DFT results

* HfGaSe (P4/nmm): optB86b-vdW unit cell volume (6 atoms) 112.3 Å³
* C4H4GaI3N2 (P-1): r²SCAN+D3(BJ) unit cell volume (28 atoms) 545.7 Å³, volume per atom 19.49 Å³
* Ga2AlAs3 (I-4m2): DFT-LDA cell volume V (Z = 2) 267.0 Å³
* Li3Al2 (No. 166): GGA-PBE volume of the unit cell (hexagonal axes) 241.9 Å³, number of atoms in the cell 15
* half-Heusler CePdBi: GGA-PBEsol unit cell volume (Z = 4) 306.5 Å³, volume per atom 25.55 Å³
* Mg3ZnO4 (P3m1): GGA-PBEsol conventional cell volume 95.16 Å³, number of formula units Z 1, volume per atom 11.89 Å³
* Zr8Ga3Ge11AsTe (No. 38): r²SCAN unit-cell volume 898.6 Å³, number of atoms in the cell 48
* MnFeV2O8 (P1): r²SCAN+U unit cell volume 120.1 Å³, number of atoms in the cell 12, volume per atom 10.01 Å³
* ordered Sn0.5Ge0.5 (No. 216): AM05 volume of the conventional unit cell 228.7 Å³, number of atoms in the cell 8
* CaLaPt4 (No. 12): r²SCAN unit cell volume (Z = 2) 267.6 Å³
* Zr5NbFe4 (No. 123): r²SCAN unit-cell volume (Z = 1) 170.9 Å³
* CrAlB (P2/m): HSE cell volume (6 atoms) 67.62 Å³